{"compound": "Pb4SnTe5", "space_group": "Immm, orthorhombic", "system": "(100) surface plane, 6.8 Å film", "method": "HSE06", "remark": "doubtful: the gap is so narrow that the bands may be crossed or inverted", "theoretical band gap [eV]": 0.1, "experimental value": "Pb0.8Sn0.2Te (alloy, Fm-3m): band gap 0.21 eV (300 K, p-type, electrolyte contact, near-surface region, capacitance-voltage extrapolation)"}
{"compound": "Cd4Zn3S6Se", "space_group": "R3m, rhombohedral", "system": "at 4 GPa", "method": "HSE06", "theoretical band gap [eV]": 1.8}